DFT (r2SCAN) gives orthorhombic Ga$_{4}$Cu$_{4}$Zr$_{3}$ (space group Immm) a 44 component of the elastic stiffness tensor in Voigt notation of 65.3 GPa, a 55 component of the elastic stiffness tensor in Voigt notation of 77.2 GPa and a 66 component of the elastic stiffness tensor in Voigt notation of 108 GPa.
DFT (r2SCAN) gives orthorhombic Fe$_{5}$HfB$_{2}$ (space group Immm) a 44 component of the elastic stiffness tensor in Voigt notation of 111 GPa, a 55 component of the elastic stiffness tensor in Voigt notation of 187 GPa and a 66 component of the elastic stiffness tensor in Voigt notation of 160 GPa.
DFT (r2SCAN) gives tetragonal Ga$_{2}$AuPdSr (space group P4/nmm) a 11 component of the elastic stiffness tensor in Voigt notation of 122 GPa, a 12 component of the elastic stiffness tensor in Voigt notation of 48.6 GPa, a 13 component of the elastic stiffness tensor in Voigt notation of 72.2 GPa, a 33 component of the elastic stiffness tensor in Voigt notation of 102 GPa, a 44 component of the elastic stiffness tensor in Voigt notation of 29.6 GPa and a 66 component of the elastic stiffness tensor in Voigt notation of 15.8 GPa.
r2SCAN+rVV10 and r2SCAN predicts that monoclinic InAgTeSe (space group Cc) has a 46 component of the elastic stiffness tensor in Voigt notation of -0.8 GPa.
r2SCAN+rVV10 predicts that triclinic C$_{22}$H$_{24}$CuN$_{4}$O$_{4}$ (space group P$\bar{1}$) has a 45 component of the elastic stiffness tensor in Voigt notation of 0.3 GPa, a 46 component of the elastic stiffness tensor in Voigt notation of -3.5 GPa and a 56 component of the elastic stiffness tensor in Voigt notation of 3.6 GPa.
r2SCAN+rVV10 gives triclinic C$_{3}$H$_{10}$CaCl$_{2}$N$_{2}$O$_{4}$ (space group P$\bar{1}$) a 24 component of the elastic stiffness tensor in Voigt notation of 3.2 GPa, a 25 component of the elastic stiffness tensor in Voigt notation of -4.1 GPa, a 26 component of the elastic stiffness tensor in Voigt notation of -7.3 GPa, a 34 component of the elastic stiffness tensor in Voigt notation of 10.2 GPa, a 35 component of the elastic stiffness tensor in Voigt notation of 4.8 GPa and a 36 component of the elastic stiffness tensor in Voigt notation of 0.6 GPa.
r2SCAN+U predicts that GdVO3 (space group P-1) has a 44 component of the elastic stiffness tensor in Voigt notation of 66.4 GPa, a 55 component of the elastic stiffness tensor in Voigt notation of 67.4 GPa, a 66 component of the elastic stiffness tensor in Voigt notation of 54.1 GPa, a 14 component of the elastic stiffness tensor in Voigt notation of 8.1 GPa, a 15 component of the elastic stiffness tensor in Voigt notation of 19.1 GPa and a 16 component of the elastic stiffness tensor in Voigt notation of -13.1 GPa.
DFT (r2SCAN) gives orthorhombic yttrium molybdate (Y$_{2}$Mo$_{3}$O$_{12}$) (space group Pba2) a 44 component of the elastic stiffness tensor in Voigt notation of 30.2 GPa, a 55 component of the elastic stiffness tensor in Voigt notation of 29.6 GPa and a 66 component of the elastic stiffness tensor in Voigt notation of 34.5 GPa.
DFT (r2SCAN) gives triclinic Zn$_{2}$S$_{2}$O$_{7}$ (space group P$\bar{1}$) a 45 component of the elastic stiffness tensor in Voigt notation of -8.5 GPa, a 46 component of the elastic stiffness tensor in Voigt notation of -3.0 GPa and a 56 component of the elastic stiffness tensor in Voigt notation of -1.9 GPa.
r2SCAN+rVV10 predicts that monoclinic ordered SnTe$_{0.2}$Se$_{0.8}$ (space group C2/m) has a 11 component of the elastic stiffness tensor in Voigt notation of 81.1 GPa, a 12 component of the elastic stiffness tensor in Voigt notation of 47.8 GPa, a 13 component of the elastic stiffness tensor in Voigt notation of 30.0 GPa, a 22 component of the elastic stiffness tensor in Voigt notation of 94.9 GPa, a 23 component of the elastic stiffness tensor in Voigt notation of 18.2 GPa and a 33 component of the elastic stiffness tensor in Voigt notation of 105 GPa.
DFT (r2SCAN) predicts that CuPt-ordered GaAs$_{0.5}$P$_{0.5}$ has a 11 component of the elastic stiffness tensor in Voigt notation of 158 GPa, a 12 component of the elastic stiffness tensor in Voigt notation of 45.0 GPa, a 13 component of the elastic stiffness tensor in Voigt notation of 35.3 GPa, a 33 component of the elastic stiffness tensor in Voigt notation of 169 GPa, a 44 component of the elastic stiffness tensor in Voigt notation of 46.6 GPa and a 14 component of the elastic stiffness tensor in Voigt notation of -13.7 GPa.
r2SCAN+rVV10 predicts that triclinic C$_{12}$H$_{13}$N$_{3}$O$_{3}$ (space group P$\bar{1}$) has a 44 component of the elastic stiffness tensor in Voigt notation of 5.4 GPa, a 55 component of the elastic stiffness tensor in Voigt notation of 4.0 GPa, a 66 component of the elastic stiffness tensor in Voigt notation of 1.7 GPa, a 14 component of the elastic stiffness tensor in Voigt notation of 0.6 GPa, a 15 component of the elastic stiffness tensor in Voigt notation of -1.2 GPa and a 16 component of the elastic stiffness tensor in Voigt notation of -1.1 GPa.
DFT (r2SCAN) gives Sr2FeN2 (space group P-1) a 45 component of the elastic stiffness tensor in Voigt notation of 3.9 GPa, a 46 component of the elastic stiffness tensor in Voigt notation of 0.9 GPa and a 56 component of the elastic stiffness tensor in Voigt notation of -2.7 GPa.
r2SCAN+U predicts that monoclinic NH$_{5}$VSe$_{2}$O$_{7}$ (space group P2$_{1}$/m) has a 46 component of the elastic stiffness tensor in Voigt notation of -9.9 GPa.
DFT (r2SCAN) gives tetragonal In$_{3}$ZrSc$_{4}$ (space group I4/mmm) a 11 component of the elastic stiffness tensor in Voigt notation of 113 GPa, a 12 component of the elastic stiffness tensor in Voigt notation of 40.9 GPa, a 13 component of the elastic stiffness tensor in Voigt notation of 68.7 GPa, a 33 component of the elastic stiffness tensor in Voigt notation of 89.5 GPa, a 44 component of the elastic stiffness tensor in Voigt notation of 56.8 GPa and a 66 component of the elastic stiffness tensor in Voigt notation of 51.8 GPa.
DFT (r2SCAN) predicts that monoclinic SnAg$_{2}$Pd$_{6}$ (space group C2/m) (remark: elastically unstable) has a 11 component of the elastic stiffness tensor in Voigt notation of 242 GPa, a 12 component of the elastic stiffness tensor in Voigt notation of 110 GPa, a 13 component of the elastic stiffness tensor in Voigt notation of 101 GPa, a 22 component of the elastic stiffness tensor in Voigt notation of 255 GPa, a 23 component of the elastic stiffness tensor in Voigt notation of 89.1 GPa and a 33 component of the elastic stiffness tensor in Voigt notation of 266 GPa.
DFT (r2SCAN) predicts that Cu2Si2AsP3 (space group C2) has a 46 component of the elastic stiffness tensor in Voigt notation of -18.0 GPa.
DFT (r2SCAN) gives tetragonal RhBaBN (space group P4/nmm) a 11 component of the elastic stiffness tensor in Voigt notation of 155 GPa, a 12 component of the elastic stiffness tensor in Voigt notation of 117 GPa, a 13 component of the elastic stiffness tensor in Voigt notation of 60.8 GPa, a 33 component of the elastic stiffness tensor in Voigt notation of 147 GPa, a 44 component of the elastic stiffness tensor in Voigt notation of 30.3 GPa and a 66 component of the elastic stiffness tensor in Voigt notation of 83.4 GPa.
DFT (r2SCAN) predicts that monoclinic Sn$_{2}$Ni$_{2}$Sr$_{2}$N (space group C2/m) has a 11 component of the elastic stiffness tensor in Voigt notation of 59.8 GPa, a 12 component of the elastic stiffness tensor in Voigt notation of 40.6 GPa, a 13 component of the elastic stiffness tensor in Voigt notation of 31.8 GPa, a 22 component of the elastic stiffness tensor in Voigt notation of 104 GPa, a 23 component of the elastic stiffness tensor in Voigt notation of 55.7 GPa and a 33 component of the elastic stiffness tensor in Voigt notation of 92.4 GPa.
r2SCAN+U predicts that monoclinic V$_{4}$CrCuO$_{12}$ (space group C2) has a 44 component of the elastic stiffness tensor in Voigt notation of 29.0 GPa, a 55 component of the elastic stiffness tensor in Voigt notation of 34.7 GPa, a 66 component of the elastic stiffness tensor in Voigt notation of 46.0 GPa, a 15 component of the elastic stiffness tensor in Voigt notation of -1.1 GPa, a 25 component of the elastic stiffness tensor in Voigt notation of -5.4 GPa and a 35 component of the elastic stiffness tensor in Voigt notation of -2.5 GPa.
DFT (r2SCAN) predicts that Ga5Al2 (space group C2/c) has a 44 component of the elastic stiffness tensor in Voigt notation of 26.4 GPa, a 55 component of the elastic stiffness tensor in Voigt notation of 11.6 GPa, a 66 component of the elastic stiffness tensor in Voigt notation of 21.9 GPa, a 15 component of the elastic stiffness tensor in Voigt notation of 11.3 GPa, a 25 component of the elastic stiffness tensor in Voigt notation of -5.8 GPa and a 35 component of the elastic stiffness tensor in Voigt notation of 4.8 GPa.
r2SCAN+rVV10 gives triclinic C$_{3}$H$_{19}$NNa$_{2}$O$_{12}$P$_{2}$ (space group P$\bar{1}$) a 11 component of the elastic stiffness tensor in Voigt notation of 64.3 GPa, a 12 component of the elastic stiffness tensor in Voigt notation of 20.4 GPa, a 13 component of the elastic stiffness tensor in Voigt notation of 20.6 GPa, a 22 component of the elastic stiffness tensor in Voigt notation of 63.9 GPa, a 23 component of the elastic stiffness tensor in Voigt notation of 28.9 GPa and a 33 component of the elastic stiffness tensor in Voigt notation of 61.1 GPa.
DFT (r2SCAN) gives Ru3CuAl4 (space group Pmmm) a 44 component of the elastic stiffness tensor in Voigt notation of 113 GPa, a 55 component of the elastic stiffness tensor in Voigt notation of 128 GPa and a 66 component of the elastic stiffness tensor in Voigt notation of 133 GPa.
DFT (r2SCAN) gives orthorhombic Al$_{7}$Zn$_{5}$La (space group Imm2) a 44 component of the elastic stiffness tensor in Voigt notation of 24.2 GPa, a 55 component of the elastic stiffness tensor in Voigt notation of 30.8 GPa and a 66 component of the elastic stiffness tensor in Voigt notation of 33.4 GPa.
r2SCAN+rVV10 predicts that orthorhombic CdPrCsTe$_{3}$ (space group Cmcm) has a 44 component of the elastic stiffness tensor in Voigt notation of 5.6 GPa, a 55 component of the elastic stiffness tensor in Voigt notation of 16.8 GPa and a 66 component of the elastic stiffness tensor in Voigt notation of 15.0 GPa.
DFT (r2SCAN) predicts that orthorhombic RuLa$_{3}$Ca$_{2}$ (space group Immm) has a 11 component of the elastic stiffness tensor in Voigt notation of 41.5 GPa, a 12 component of the elastic stiffness tensor in Voigt notation of 17.8 GPa, a 13 component of the elastic stiffness tensor in Voigt notation of 7.7 GPa, a 22 component of the elastic stiffness tensor in Voigt notation of 46.5 GPa, a 23 component of the elastic stiffness tensor in Voigt notation of 12.3 GPa and a 33 component of the elastic stiffness tensor in Voigt notation of 33.4 GPa.
DFT (r2SCAN) gives tetragonal ordered CaSe$_{0.25}$S$_{0.75}$ (space group P4/mmm) a 11 component of the elastic stiffness tensor in Voigt notation of 111 GPa, a 12 component of the elastic stiffness tensor in Voigt notation of 42.1 GPa, a 13 component of the elastic stiffness tensor in Voigt notation of 22.7 GPa, a 33 component of the elastic stiffness tensor in Voigt notation of 131 GPa, a 44 component of the elastic stiffness tensor in Voigt notation of 34.3 GPa and a 66 component of the elastic stiffness tensor in Voigt notation of 53.9 GPa.
r2SCAN+rVV10 gives Tl3Sr2PaS6 (space group C2/m) a 44 component of the elastic stiffness tensor in Voigt notation of 23.4 GPa, a 55 component of the elastic stiffness tensor in Voigt notation of 25.4 GPa, a 66 component of the elastic stiffness tensor in Voigt notation of 22.7 GPa, a 15 component of the elastic stiffness tensor in Voigt notation of -8.2 GPa, a 25 component of the elastic stiffness tensor in Voigt notation of 8.5 GPa and a 35 component of the elastic stiffness tensor in Voigt notation of 1.2 GPa.
DFT (r2SCAN) gives tetragonal ordered Mg$_{2.5}$Zn$_{0.5}$Ag$_{2}$ (space group P4/mmm) a 11 component of the elastic stiffness tensor in Voigt notation of 89.3 GPa, a 12 component of the elastic stiffness tensor in Voigt notation of 56.3 GPa, a 13 component of the elastic stiffness tensor in Voigt notation of 58.9 GPa, a 33 component of the elastic stiffness tensor in Voigt notation of 86.4 GPa, a 44 component of the elastic stiffness tensor in Voigt notation of 57.1 GPa and a 66 component of the elastic stiffness tensor in Voigt notation of 52.7 GPa.
DFT (r2SCAN) predicts that monoclinic CoMg$_{3}$Y (space group P2$_{1}$/m) has a 11 component of the elastic stiffness tensor in Voigt notation of 86.0 GPa, a 12 component of the elastic stiffness tensor in Voigt notation of 21.6 GPa, a 13 component of the elastic stiffness tensor in Voigt notation of 28.7 GPa, a 22 component of the elastic stiffness tensor in Voigt notation of 96.5 GPa, a 23 component of the elastic stiffness tensor in Voigt notation of 17.1 GPa and a 33 component of the elastic stiffness tensor in Voigt notation of 98.0 GPa.
DFT (r2SCAN) gives monoclinic Rh$_{2}$RuGe$_{4}$ (space group C2/m) a 44 component of the elastic stiffness tensor in Voigt notation of 65.4 GPa, a 55 component of the elastic stiffness tensor in Voigt notation of 74.5 GPa, a 66 component of the elastic stiffness tensor in Voigt notation of 74.7 GPa, a 15 component of the elastic stiffness tensor in Voigt notation of -30.9 GPa, a 25 component of the elastic stiffness tensor in Voigt notation of -20.9 GPa and a 35 component of the elastic stiffness tensor in Voigt notation of 31.3 GPa.
r2SCAN+rVV10 predicts that Cs2B12Br12 (space group R-3) has a 15 component of the elastic stiffness tensor in Voigt notation of 1.0 GPa.